r2SCAN gives HfMnRuZr (space group P4mm) a unit cell volume of 69.92 Å³ and a number of atoms in the cell of 4.

r2SCAN gives CsFeOsSc₄Te₂ (space group P4/mmm) a volume of the conventional unit cell of 241.6 Å³ and a number of formula units Z of 1.

PET-OMat-S (machine-learned potential) predicts that Y3CBi (space group P4/mbm) has a unit-cell volume (10 atoms) of 238.1 Å³.

PBE predicts that Hf₂IMgN₃ (space group P4/mmm) has a unit-cell volume of 106.9 Å³, a number of atoms in the cell of 7 and a volume per atom of 15.28 Å³.

r2SCAN+rVV10 gives SnGeS3 (space group P-31m) a volume of the conventional unit cell (10 atoms) of 229.5 Å³ and a volume per atom of 22.95 Å³.

SevenNet-l3i5 (machine-learned potential) predicts that Pb₃Si₅ (space group C222) has a unit-cell volume of 360.6 Å³, a number of atoms in the cell of 16 and a volume per atom of 22.54 Å³.

PBEsol predicts that AsLi₆PS₂Se₆ (space group Cm) has a unit cell volume (Z = 2) of 704.1 Å³.

HISS predicts that AlAs₃In₂ (space group Cmc2₁) has a unit cell volume (24 atoms) of 622.8 Å³ and a volume per atom of 25.95 Å³.

PBEsol gives MoN (space group P63/mmc) a volume of the unit cell (Z = 4) of 78.47 Å³.

PBE gives Ga₄N₃P (space group P-43m) a volume of the conventional unit cell of 110.5 Å³, a number of formula units Z of 1 and a volume per atom of 13.81 Å³.

r2SCAN gives Al₄Fe₅ (space group I4/mmm) a cell volume of 232.7 Å³ and a number of formula units Z of 2.

SevenNet-l3i5 (machine-learned potential) gives lithium indium ditelluride (LiInTe₂) (space group R-3m) a unit cell volume (hexagonal axes, 12 atoms) of 334.2 Å³ and a volume per atom of 27.85 Å³.

rev-vdW-DF2 predicts that Ge₄S₂SeTe (space group Pm) has a conventional cell volume of 189.5 Å³ and a number of formula units Z of 1.

SevenNet-0 (machine-learned potential) gives NbSi₈Ti₃ (space group Amm2) a unit-cell volume (Z = 2) of 350.0 Å³.

r2SCAN+rVV10 predicts that Cs₂Pt₃Se₄ (space group Fmmm) has a volume of the unit cell (36 atoms) of 1026 Å³.

PBEsol predicts that Ti2Ru4IrAl3 (space group P4mm) has a volume of the conventional unit cell (10 atoms) of 136.1 Å³.